Simulation summary

Task: estimate the PET-OMat-S (machine-learned potential) result for Cu at the Pd position (CuPd) (13-fold site) in Pd6Al5 [C2/m] (substituted fraction x = 1/18).
Answer: energy of substitution 1.15 eV

Q: What does HSE06 give for Cl at the Si position (ClSi) in B20 RuSi (substituted fraction x = 1/16) (remark: doubtful: it includes the strain energy of another functional's geometry)?
A: The energy of substitution is 5.11 eV.

Task: estimate the LDA result for Pb at the Ag position (PbAg) in BeAg2SnTe4 [I-42m] (substituted fraction x = 1/8) (remark: doubtful: it includes the strain energy of another functional's geometry).
Answer: energy of substitution 0.57 eV

Task: estimate the PBEsol result for Au at the Rh position (Au_Rh) (site 2 of 2) in VRh6Al [P4/mmm] (substituted fraction x = 1/24).
Answer: energy of substitution 0.41 eV

Q: What does r2SCAN+rVV10 give for Ni at the Pd position (NiPd) in Pd3Au3Ga2 [P-62m] (substituted fraction x = 1/9)?
A: The energy of substitution is 0.75 eV.

Q: What does r2SCAN give for Ni at the Ir position (NiIr) in IrAg2CuAl4 [P3m1] (substituted fraction x = 1/4)?
A: The energy of substitution is 0.87 eV.

Q: What does OFR2 give for Ta substituting for Hf (15-fold site) in Hf3AlN [Cmcm] (1 in 18) (remark: doubtful: it includes the strain energy of another functional's geometry)?
A: The energy of substitution is 0.59 eV.

Task: estimate the HSE06 result for Ir at the Si position (IrSi) in L12 Ni3Si (substituted fraction x = 1/8).
Answer: energy of substitution 3.37 eV